PBEsol predicts that Ni6SrBa (space group R-3m, rhombohedral) (2/2 superlattice) (remark: doubtful: differences from other cells or methods may come from unequal k-meshes, smearings or other settings) has an average distance from Ba to its 2 nearest neighbors of 2.860 angstrom and an average distance from Sr to its 2 nearest neighbors of 2.795 angstrom.